First-principles data

Compound	Symmetry	System	Method	Remark	Result
Sr3Tm2Si5	P21/m	-	r²SCAN	-	formation energy per atom -0.62 eV per atom
CsTlCdSe2	C2/m	-	r2SCAN+rVV10	-	electric field gradient (EFG) V_zz at cesium nuclei -4.22 ×10²¹ V/m²; EFG asymmetry parameter η at the Cs site 0.65; magnitude of the Cs quadrupole coupling constant 0.350 MHz; maximum cesium nuclear quadrupole resonance (NQR) frequency 0.072 MHz; electric field gradient (EFG) V_zz at thallium nuclei -12.5 ×10²¹ V/m²; EFG asymmetry parameter η at the Tl site 0.72
C10H14N8O4S2	P21/c	fluorine replacing oxygen, position 4e, fractional coordinates 0.41, 0.54, 0.65, with the crystal's decomposition phases as atomic reservoirs	r2SCAN+rVV10 with HSE06 band edges	-	formation energy E_f of the defect with charge +1 for a Fermi level at the top of the valence band -0.31 eV; formation energy E_f of the defect with charge 0 for a Fermi level at the top of the valence band 2.45 eV; formation energy E_f of the defect with charge -1 for a Fermi level at the top of the valence band 5.00 eV
Ta4SiB	P4/mcc	-	r²SCAN	-	density of states at the Fermi level 0.34 per eV per atom
Pt3GeSi2	P21/m	-	r²SCAN	-	average Bader charge of Pt -1.03 e; average Bader charge of Ge 0.57 e; average Bader charge of Si 1.25 e
PbCuScS3	Cmcm	-	r²SCAN	-	electron band mass 0.76 mₑ
MnGaAlTe3Se	Pmn21	-	r2SCANh	-	maximum on-site magnetic moment 4.40 μB; saturation magnetic polarisation J_s 0.00 T; energy advantage of parallel spin alignment over the best alternative arrangement -42 meV per magnetic atom
Bi2ZnB2O7	Pba2	based on the r2SCAN crystal structure	DD-RSH-CAM with spin-orbit coupling	-	calculated E_g (direct) 4.68 eV
Rb4CaBr6	R-3c	holes in the valence band	r2SCAN with spin–orbit coupling	The holes are so heavy that they may hop rather than move in bands, which the calculation assumes	thermopower at 900 K for a doping level of 1e+18 cm⁻³ 790 uV/K; thermopower at 900 K for a doping level of 1e+19 cm⁻³ 592 uV/K; thermopower at 900 K for a doping level of 1e+20 cm⁻³ 394 uV/K; thermopower at 900 K for a doping level of 1e+21 cm⁻³ 200 uV/K
Sr2AlAsO6	Fm-3m	-	r²SCAN	-	formation energy per atom -2.69 eV per atom
YFe8Al4	I4/mmm	-	r²SCAN	-	yttrium 4d density of states at the Fermi energy per eV per yttrium atom 0.46; iron 3d density of states at the Fermi energy per eV per iron atom 0.64; aluminum 3p density of states at the Fermi energy per eV per aluminum atom 0.34
Na2CdSn	P63/mmc	-	r²SCAN	-	absorption cross section per particle volume (C_abs/V) for a small sphere immersed in water, 400 to 700 nm 9.8 μm²/μm³; absorption cross section per particle volume (C_abs/V) for a small sphere immersed in water, 700 to 1350 nm 2.2 μm²/μm³
Ca3La2Ir3O14	C2/m	-	r²SCAN	-	density of states at the Fermi level with spin-orbit coupling 0.17 per eV per atom; atomisation energy per atom including spin-orbit effects 5.55 eV per atom
Sc2Ni2Si3	Cmcm	-	r²SCAN	-	worst-axis resistivity scaling figure of merit ρ_0 × λ 41.5 ×10⁻¹⁶ Ω m²
V2O5	Cc	temperature: 900, bands: hse06, carriers: electrons, doping: 19	phonons at Γ and the response to a field (r2SCAN+rVV10)	-	static relative permittivity supplied to AMSET 26.7; effective PO phonon energy ħω_PO 82 meV
BiMgIrO6	P-31c	-	r²SCAN	-	rms vibrational amplitude of oxygen in the c direction at 298 K 0.083 Å; O RMS displacement ⊥ c at 298 K 0.079 Å